Computed values

Formula  Symmetry  System  experiment  Theory  Remark  Result
Mg₄P₂O  No. 139  -  -  r²SCAN  -  shear modulus 62.1 GPa; elastic modulus (E) 152 GPa; Poisson's ratio (μ) 0.22; crystallographic density D_x 2.68 g/cm^3; K 90.7 GPa; elastic anisotropy (universal index) 0.08
Ga₂SeS  No. 164  -  -  r²SCAN+rVV10  -  hole effective mass in the ab plane 2.1 m0; m_h* along c 0.18 m0
amorphous Ga78Sn22 oxide  -  -  -  r²SCAN+rVV10  a learned potential made the glass  optical relative permittivity ε_opt 3.78; zero-frequency dielectric constant 12.8
amorphous Ta52Y37Si11 oxide  -  -  -  r²SCAN+rVV10  a learned potential made the glass  Born effective charge averaged over O atoms -2.34 e; Born effective charge averaged over Si atoms 3.69 e; Born effective charge averaged over Ta atoms 5.66 e; Born effective charge averaged over Y atoms 4.01 e
VRh3Pt12  P4/mmm  -  -  r²SCAN  -  theoretical E_g (with SOC) 0.00 eV
MoFe2  Fd-3m  -  -  r²SCAN  -  magnetization M 1.77 μ_B/atom
Cmcm CrB(010) on C2/m Gd3BiO3(100)  -  -  -  r²SCAN+rVV10 with HSE06 band edges  this method failed a lab check: a barrier's change between two metals on one substrate; 4f levels left out  Schottky barrier to the conduction band 0.79 eV; Schottky barrier to the valence band -0.17 eV
PtCu₂Au₃  No. 12  -  -  r²SCAN  -  heat of formation -0.05 eV per atom
Ba₂Ag₃ZnIn₄  No. 115  -  -  r²SCAN  -  crystallographic density D_x 6.99 g/cm^3
Cd₄O₃S  No. 121  under 12 GPa pressure  -  r²SCAN  -  min. optical phonon freq. at Γ (imag. as negative) 77.77 cm⁻¹
Ba₅Hf₄S₁₃  No. 139  -  -  r²SCAN and r²SCAN+rVV10  -  highest longitudinal-optic (LO) polar mode frequency 423 cm⁻¹
BaSrAgInP2H2  Pmna  -  -  r²SCAN  -  shear modulus 27 GPa; elastic modulus (E) 67 GPa
Sr₂Pd₂Ga  No. 43  -  -  r²SCAN  -  volume per atom 24.3 Å^3/atom
RbAgPS₃  No. 12  -  -  r²SCAN+rVV10  -  electric field gradient V_zz at Rb -1.48 ×10²¹ V/m²; EFG asymmetry parameter η at the Rb site 0.73; modulus of the rubidium nuclear quadrupole coupling e²Qq/h 4.76 MHz; max. NQR freq. (Rb) 2.58 MHz; electric field gradient V_zz at Ag -22.1 ×10²¹ V/m²; EFG asymmetry parameter η at the Ag site 0.16
Zr5Ti4Ir4  I4/m  -  -  r²SCAN  -  ħω_p (intraband, unscreened) 2.34 eV; minimum principal-axis bare plasma energy ħω_p,min 2.23 eV; lowest plasmon frequency 15.94 eV; solar absorptance of an opaque sample 43 %; luminous transmittance of a 10 nm thick film 24 %; bandwidth of hyperbolic dispersion 0.00 eV
Lu5In3  P63/mcm  -  -  PET-OMATPES (a learned potential that was trained on r²SCAN), at its own relaxed structure and not DFT's  -  heat of formation -0.47 eV per atom
NiSi₂(111)/ML SnS₂  -  -  -  r²SCAN+rVV10 with HSE06 band edges  this method failed a lab check: a barrier's change between two contacts, against spectra  Schottky barrier to the conduction band 0.201 eV; Schottky barrier to the valence band 2.262 eV
Cs₃Na₂SnP₃  No. 64  -  -  HSE06  -  theoretical bandgap energy 1.95 eV
ZrB₁₂/AlN(101̄0)  -  -  -  r²SCAN with HSE06 band edges  this method failed its lab check  Schottky barrier to the conduction band 1.94 eV; Schottky barrier to the valence band 3.67 eV
aluminum nitride  No. 136  (110) surface, half a plane of Al₂N₂ termination above AlN, from the bulk band edges  AlN (P63mc): surface ionisation energy 9.5 eV (air-exposed epitaxial film, unchanged after sputter and anneal, synchrotron ARUPS)  r²SCAN  -  surface IP 6.14 eV
Mg₃Ag₂Ga  No. 123  -  -  r²SCAN  -  CIE 1976 lightness 93; CIELAB a* 0.00; CIELAB b* 2; CIELAB chroma 2
Lu₃ZrAs₄  No. 65  -  -  PET-OMat-S (machine-learned potential)  -  heat of formation -1.37 eV per atom
NaV(PO4)F  Pna21  -  -  r²SCAN+U  the magnetic order is undecided  maximum local magnetic moment 1.56 μ_B; magnetization 0.22 T; energy advantage of parallel spin alignment over the best alternative arrangement 0.0 meV per magnetic atom
Mg₂SeTe  No. 156  -  -  vdW-DF3-opt2  -  theoretical bandgap energy 1.69 eV
CsPaSe3  P63/mmc  -  -  HSEsol  -  heat of formation -1.55 eV per atom
La₂Ge₂Si  No. 12  -  -  the RPA on the bulk modulus (on r²SCAN's orbitals)  -  bulk modulus in the random-phase approximation 76.6 GPa
Rb₃PbCl₅  No. 62  -  -  r²SCAN+rVV10  -  mean Rb on-site force constant 35 N/m; mean Pb on-site force constant 71 N/m; mean Cl on-site force constant 40 N/m
LaMgAg4  F-43m  -  -  r²SCAN  -  density of states at the Fermi energy 0.49 per eV per atom
GaAlB2N4  Amm2  -2.25% biaxial strain in the (001) plane  -  PBEsol  -  min. optical phonon freq. at Γ (imag. as negative) 190.4 cm⁻¹
Al4SnO7  Pmn21  In on Sn's site  -  r²SCAN with HSE06 band edges  -  trap level E_t − E_v (+1/0) 1.01 eV; trap depth E_c − E_t (+1/0) 3.66 eV; trap level E_t − E_v (0/−1) 2.37 eV; trap depth E_c − E_t (0/−1) 2.30 eV
Li₄CuNBr₂  No. 71  (100) surface, slab thickness = 9.1 Å  -  TM  doubtful: it includes the strain energy of another functional's geometry  surface formation energy 0.88 J m-2
CeMn₂UO₈  No. 82  -  -  r²SCAN+U  -  hole effective mass in the ab plane 2.7 m0; m_h* along c 2.1 m0